Task: estimate the HSE06 result for a neutral Si vacancy (next to 2 Ni, 2 Pt and 6 Ti) in Ti3Pt2NiSi3 [Imm2] (36-atom cell) (remark: doubtful: a missing or small moment may come from starting with too little spin, or none).
Answer: theoretical energy gap between occupied and unoccupied states 0.000 eV

Q: What does PBEsol give for the Ca(Ga) defect in SC16 GaAs (1/16 substitution)?
A: The theoretical energy gap between occupied and unoccupied states is 0.000 eV.

Task: estimate the HSE06 result for the Sn(V) defect in palmierite-type Sr3V2O8 (x_Sn = 25%) (remark: doubtful: the cell's symmetry or starting geometry may have kept it from a lower structure).
Answer: theoretical energy gap between occupied and unoccupied states 0.000 eV and largest local spin magnetic moment μ_spin 0.317 Bohr magnetons

Task: estimate the LDA result for the Ni(Pt) defect in YPt2B [P3212, no. 153] (1/18 substitution).
Answer: theoretical energy gap between occupied and unoccupied states 0.000 eV